Simulation summary

According to r²SCAN, O on the N site complexed with S on the N site (O(N)–S(N)) in Ga1 N1 has an E(d = 4.5 Å) − E(nearest pair) for q = +2 (lowest found) of -0.11 eV.

At the r²SCAN level, Mg3Ga7 (C2/m) shows a mean Bader charge on magnesium atoms of 1.56 e and a mean Bader charge on gallium atoms of -0.67 e.